DFT results

Crystal, Space group, System, Theory, Remark, Result
γ-molybdenum monocarbide, -, -, r²SCAN, -, ρλ product along the least favorable axis 20.6 ×10⁻¹⁶ Ω m²
Bi3InSn2Se8, C2/m, "Se vacancy, site 4i at 0.12 0 0.46, in the growth that favours it most", r2SCAN+rVV10 with HSE06 band edges, further charges may be stable, formation energy for EF in the middle of the band gap 0.71 eV
magnesium orthovanadate (Mg3V2O8), "Cmce, orthorhombic", -, GAM, -, volume 11 Å^3/atom
Ba5Hf4S13, I4/mmm, holes, HSE06 + spin-orbit coupling, -, thermopower S with 1e+18 carriers/cm³ at 300 K 643 uV/K; thermopower S with 1e+19 carriers/cm³ at 300 K 446 uV/K; thermopower S with 1e+20 carriers/cm³ at 300 K 260 uV/K; thermopower S with 1e+21 carriers/cm³ at 300 K 83 uV/K
Sc3Rh, "Pnma, orthorhombic", -, r²SCAN, -, interband part of Im ε(ω) at a photon energy of 0.5 eV 57; interband part of Im ε(ω) at a photon energy of 0.75 eV 39; interband part of Im ε(ω) at a photon energy of 1 eV 31; interband part of Im ε(ω) at a photon energy of 1.25 eV 23; interband part of Im ε(ω) at a photon energy of 1.5 eV 23; interband part of Im ε(ω) at a photon energy of 2 eV 18
Ba2IrZn, "Amm2, orthorhombic", -, r²SCAN, -, mean Bader effective charge QB of Ba 1.09 e; mean Bader effective charge QB of Ir -1.71 e; mean Bader effective charge QB of Zn -0.47 e
Ir2Ga, "P2/m, monoclinic", -, r²SCAN, -, "per-atom electron population of the occupied Ir(5d) states 7.9; iridium 5d band centre (filled states only, Fermi level at zero) -3.25 eV; per-atom electron population of the occupied Ga(4s) states 1.0; gallium 4s band centre (filled states only, Fermi level at zero) -8.11 eV; per-atom electron population of the occupied Ga(4p) states 2.2; gallium 4p band centre (filled states only, Fermi level at zero) -4.99 eV"
Li2Cr(AsO4)(CO3), "P21/m, monoclinic", -, r2SCAN+U shifted to the HSE06 gap, -, photon energy at which the direct absorption coefficient reaches 1 μm⁻¹ 5.10 eV; calculated absorption edge offset above Eg 0.19 eV; photon energy at which the direct absorption coefficient reaches 10 μm⁻¹ 5.78 eV; coefficient of direct absorption for 589 nm light 0.00 per μm; theoretical maximum power conversion efficiency of a 0.5 μm thick solar cell from direct absorption 0.0 %
Ga4AlP2Sb3, "Cm, monoclinic", -, HSE12s, -, effective mass of electrons 0.22 mₑ
zincblende gallium arsenide, -, "vacancy-assisted diffusion of substitutional selenium on arsenic sites, 2+ charge state", HSE06, "The guest and the vacancy have formal charges of one sign, so they may repel, and be kept together only by the definition", barrier to long-range migration in three dimensions 2.36 eV; energy of the highest saddle point for an impurity jump 1.84 eV
PbTiO3–KTa0.25Nb0.75O3 heterointerface (substrate: PrScO3(001)), -, -, a dielectric-dependent hybrid + spin-orbit coupling, -, valence band offset Ev(PbTiO3) − Ev(KTa0.25Nb0.75O3) 0.965 eV; calculated band gap of PbTiO3 2.304 eV; calculated band gap of KTa0.25Nb0.75O3 2.945 eV
Tl4NpTe4, "C2/m, monoclinic", -, r2SCAN+rVV10, -, NN Np–Te separation 3.02 angstrom; NN Tl–Te separation 3.17 angstrom
In3Al2As4Sb, "Imm2, orthorhombic", -, r2SCAN+D3(BJ), -, effective mass of electrons 0.07 mₑ
BaSr11Al4O16F4, "P422, tetragonal", -, r²SCAN, -, electron Fröhlich coupling constant 2.79; electron-polaron binding energy Eb 142 meV; electron polaron mass 0.74 mₑ; Fröhlich coupling constant α for holes 6.57; ⟨ħω_LO⟩ 49 meV
AgBiPdSe3, "P212121, orthorhombic", -, r2SCAN+rVV10, -, a-axis hole effective mass 1.0 mₑ; effective hole mass along the crystallographic c axis 1.0 mₑ; mh* along b 2.0 mₑ
Ta3Rh2Pt3, "Immm, orthorhombic", -, r²SCAN, -, formation energy from the elements -0.7 eV atom⁻¹
Ag5SbS4, Cmc21, -, r2SCAN + spin-orbit coupling, "The undoped crystal's own electrons and holes change the coefficient by 10 μV/K or more up to 10¹⁸ per cm³ at 900 K, and the second set's often at heavier doping and lower temperature too. Those values hang on the gap, and on giving electrons and holes the same relaxation time. r2SCAN usually makes a gap too narrow. HSE06 gives these bands a gap of 1.54 eV", intrinsic thermopower at 600 K -534 uV/K; intrinsic thermopower at 900 K -372 uV/K
oxygen (O), "I4/mmm, tetragonal", "under a pressure of 4 GPa, initially Fmmm", r2SCAN+D3(BJ), doubtful: the cell's symmetry or starting geometry may have kept it from a lower structure, volume 9 Å^3/atom
Ba2CuZn7, "P-4m2, tetragonal", -, r²SCAN, -, NN Cu–Zn separation 2.53 angstrom; Zn–Zn nearest-neighbor distance 2.53 angstrom; NN Ba–Cu separation 3.46 angstrom
SiO2(amorphous)/HfO2(largely crystalline) with a layer of 75% Tl–25% La mixed oxide, -, -, r²SCAN, a learned potential made the glass, threshold voltage shift -1.090 V; increase in total thickness (Δd) 2.703 angstrom; ΔE per cation vs. crystalline oxide -0.624 eV
Ca2Ni3ZnGe4, "P-4m2, tetragonal", -, r²SCAN, -, reflectance (λ = 450 nm) 36 %; reflectance (λ = 550 nm) 51 %; reflectance (λ = 633 nm) 57 %; reflectance (λ = 650 nm) 58 %
Ag3TaS4, "P-43m, cubic", holes, r2SCAN + spin-orbit coupling, -, thermopower S with 1e+18 carriers/cm³ at 600 K 683 uV/K; thermopower S with 1e+19 carriers/cm³ at 600 K 486 uV/K; thermopower S with 1e+20 carriers/cm³ at 600 K 295 uV/K; thermopower S with 1e+21 carriers/cm³ at 600 K 126 uV/K
MgPdAuGa, "F-43m, cubic", -, r²SCAN, -, reflectance (λ = 450 nm) 45 %; reflectance (λ = 550 nm) 26 %; reflectance (λ = 633 nm) 81 %; reflectance (λ = 650 nm) 85 %
lithium thioantimonate (Li3SbS4), "I-42m, tetragonal", -, r²SCAN, -, formation energy from the elements -1.0 eV atom⁻¹
CaAlSiO4F, "C2/c, monoclinic", -, r²SCAN, -, dE_g/dP 55.7 meV/GPa; calculated volumetric deformation potential of the energy gap -7.49 eV; calculated dE_g^dir/d ln V -7.49 eV; bulk modulus under hydrostatic loading 134 GPa
La6CO2N2, "C2/m, monoclinic", -, r²SCAN, -, formation energy from the elements -1.7 eV atom⁻¹
Cd2ZrF8·6H2O, "C2/c, monoclinic", -, r2SCAN+rVV10, -, "rms displacement of F along the a axis at 298 K 0.128 angstrom; RMS atomic displacement (F, b axis, 298 K) 0.128 angstrom; root mean square atomic displacement (F, ∥ c, 298 K) 0.150 angstrom"
BaNbSb2, "R-3m, rhombohedral", -, r²SCAN, -, formation energy from the elements -0.5 eV atom⁻¹
amorphous Sb40Se32Te28, -, -, r2SCAN+rVV10, a learned potential made the glass, "cv (harmonic, 500 K) 0.225 J g⁻¹ K⁻¹; cv (harmonic, 600 K) 0.226 J g⁻¹ K⁻¹"
tetragonal scheelite BiVO4, I41/a, -3% uniaxial strain along [001], r²SCAN, -, calculated minimum direct band gap 2.430 eV
ordered Mg0.25Cd0.75Se, "P3m1, trigonal", "neutral magnesium-site vacancy (VMg), 32-atom supercell, elemental reference states", mBEEF, doubtful: it includes the strain energy of another functional's geometry, formation energy 5.1 eV
La2GaTe, "Cmcm, orthorhombic", -, HSE06, -, volume 31 Å^3/atom